[r²SCANh] Cu4TiTe4 [P-43m]: unit cell volume = 214.7 Å³, number of atoms in the cell = 9
[r2SCAN] Na3SnSbO6 [P1]: cell volume V = 143.9 Å³, number of atoms in the cell = 11